Calculations on orthorhombic Cu2SiTe2Se [Cmc21] with HSE06 with independent particles, at long wavelengths yield a long-wave birefringence by independent particles on HSE06's bands of 0.205 and a long-wave refractive index by independent particles on HSE06's bands of 3.07.